DFT results

| Formula | Space group | Functional | E$_{f}$ [eV/atom] |
|---|---|---|---|
| RbAg3Br4 | Pm-3m | GGA-PBE | -0.62 |